DFT results

When Ac2ReO5 (space group I4/m) is calculated with r2SCAN, the ΔE_hull is 0.0 meV atom⁻¹, the cohesive energy is 6.66 eV/atom, the ρ_calc is 9.15 g/cm³ and the E_form (SOC) is -3.044 eV/atom.
When PaTl2NaS4 (space group No. 10) is calculated with r²SCAN+rVV10, the ΔE_hull is 0.0 meV atom⁻¹, the cohesive energy is 4.39 eV/atom, the ρ_calc is 6.34 g/cm³ and the E_form (SOC) is -1.231 eV/atom.
When Cu2PdLa5 (space group No. 140) is calculated with r2SCAN, the ΔE_hull is 54 meV atom⁻¹, the cohesive energy is 4.19 eV/atom and the ρ_calc is 6.95 g/cm³.
When CoCrP2O8 (space group No. 11) is calculated with r²SCAN+U, the ΔE_hull is 36 meV atom⁻¹ and the ρ_calc is 3.81 g/cm³.
When CaLaPuO6 (space group P-31c) is calculated with r²SCAN+U, the ΔE_hull is 71 meV atom⁻¹ and the ρ_calc is 6.14 g/cm³.
We ran r²SCAN+rVV10 on NaCsB2Br8 (space group No. 147) and found that its ΔE_hull is 5 meV atom⁻¹, its cohesive energy is 3.24 eV/atom and its ρ_calc is 3.92 g/cm³.
When AmAl3CaO7 (space group No. 4) is calculated with r2SCAN, the ΔE_hull is 20 meV atom⁻¹, the cohesive energy is 6.22 eV/atom, the ρ_calc is 5.14 g/cm³ and the E_form (SOC) is -3.311 eV/atom.
We ran r²SCAN+U+rVV10 on WCs2Br4F2 (space group No. 139) and found that its ΔE_hull is 67 meV atom⁻¹ and its ρ_calc is 4.63 g/cm³.
When K5TlCl6 (space group C2/m) is calculated with r²SCAN+rVV10, the ΔE_hull is 6 meV atom⁻¹, the cohesive energy is 3.34 eV/atom, the ρ_calc is 2.77 g/cm³ and the E_form (SOC) is -2.088 eV/atom.
When Fe4Ba4O11 (space group No. 1) is calculated with r²SCAN+U, the ΔE_hull is 14 meV atom⁻¹ and the ρ_calc is 5.95 g/cm³.
We ran r2SCAN on LiNaGe2F6 (space group No. 15) and found that its ΔE_hull is 102 meV atom⁻¹, its cohesive energy is 4.12 eV/atom and its ρ_calc is 3.05 g/cm³.
We ran r2SCAN on Na3La2US6 (space group C2/m) and found that its ΔE_hull is 5 meV atom⁻¹, its cohesive energy is 4.86 eV/atom, its ρ_calc is 4.28 g/cm³ and its E_form (SOC) is -1.994 eV/atom.
We ran r²SCAN+U on rhombohedral ZrCoF6 (space group No. 148) and found that its ΔE_hull is 21 meV atom⁻¹ and its ρ_calc is 3.64 g/cm³.
We ran r2SCAN on Na2Cu(CO3)(SO4) (space group P21/m) and found that its ΔE_hull is 32 meV atom⁻¹, its cohesive energy is 4.64 eV/atom and its ρ_calc is 2.88 g/cm³.
When MoScAc2O6 (space group No. 14) is calculated with r²SCAN+U, the ΔE_hull is 0.0 meV atom⁻¹, the ρ_calc is 8.19 g/cm³ and the E_form (SOC) is -3.428 eV/atom.
We ran r²SCAN+rVV10 on Cd3AcP3 (space group No. 194) and found that its ΔE_hull is 0.0 meV atom⁻¹, its cohesive energy is 3.28 eV/atom, its ρ_calc is 6.24 g/cm³ and its E_form (SOC) is -0.638 eV/atom.
We ran r²SCAN+U on KZn2NpCl8 (space group R-3) and found that its ΔE_hull is 60 meV atom⁻¹ and its ρ_calc is 3.41 g/cm³.
We ran r²SCAN+rVV10 on SnMgPb2S5 (space group No. 36) and found that its ΔE_hull is 49 meV atom⁻¹, its cohesive energy is 3.80 eV/atom, its ρ_calc is 5.56 g/cm³ and its E_form (SOC) is -0.757 eV/atom.
When CuCaBaF6 (space group No. 74) is calculated with r2SCAN, the ΔE_hull is 69 meV atom⁻¹, the cohesive energy is 4.85 eV/atom and the ρ_calc is 4.46 g/cm³.
We ran r²SCAN+U on CrMgSi2O6 (space group No. 61) and found that its ΔE_hull is 38 meV atom⁻¹ and its ρ_calc is 3.50 g/cm³.
When Np3O7F (space group Cmmm) is calculated with r²SCAN+U, the ΔE_hull is 58 meV atom⁻¹ and the ρ_calc is 8.30 g/cm³.
We ran r²SCAN+rVV10 on OsLa6Cs4Br13 (space group No. 2) and found that its ΔE_hull is 0.0 meV atom⁻¹, its cohesive energy is 4.27 eV/atom, its ρ_calc is 4.67 g/cm³ and its E_form (SOC) is -1.923 eV/atom.
When Fe2RbBr6 (space group No. 5) is calculated with r²SCAN+U+rVV10, the ΔE_hull is 92 meV atom⁻¹ and the ρ_calc is 3.47 g/cm³.
We ran r²SCAN+rVV10 on PuHgKS3 (space group No. 63) and found that its ΔE_hull is 39 meV atom⁻¹, its cohesive energy is 3.79 eV/atom, its ρ_calc is 6.13 g/cm³ and its E_form (SOC) is -1.349 eV/atom.
We ran r2SCAN on AuCuCs2F8 (space group No. 71) and found that its ΔE_hull is 26 meV atom⁻¹, its cohesive energy is 3.37 eV/atom, its ρ_calc is 5.25 g/cm³ and its E_form (SOC) is -2.072 eV/atom.
We ran r2SCAN on IrLaSr2O6 (space group No. 12) and found that its ΔE_hull is 41 meV atom⁻¹, its cohesive energy is 5.67 eV/atom, its ρ_calc is 6.74 g/cm³ and its E_form (SOC) is -2.517 eV/atom.
When MgSrAsH (space group No. 129) is calculated with r2SCAN, the ΔE_hull is 10 meV atom⁻¹, the cohesive energy is 3.14 eV/atom and the ρ_calc is 3.78 g/cm³.
We ran r²SCAN+rVV10 on C20H32MnN6O12 (space group No. 2) and found that its ΔE_hull is 133 meV atom⁻¹, its cohesive energy is 4.67 eV/atom and its ρ_calc is 1.58 g/cm³.
We ran r2SCAN on MgSiO3 (space group Pbca) and found that its ΔE_hull is 0.0 meV atom⁻¹, its cohesive energy is 6.05 eV/atom and its ρ_calc is 3.21 g/cm³. As measured, it has a density of 3204 kg/m³ (enstatite (orthopyroxene), 290 K).
When MnRbCs2Cl6 (space group No. 139) is calculated with r²SCAN+U+rVV10, the ΔE_hull is 33 meV atom⁻¹ and the ρ_calc is 3.23 g/cm³.
We ran r²SCAN+rVV10 on Sr2GaO3Br (space group P4/nmm) and found that its ΔE_hull is 0.0 meV atom⁻¹, its cohesive energy is 5.12 eV/atom and its ρ_calc is 5.35 g/cm³.
When La2MgNiO6 (space group C2/m) is calculated with r²SCAN+U, the ΔE_hull is 0.0 meV atom⁻¹ and the ρ_calc is 6.65 g/cm³.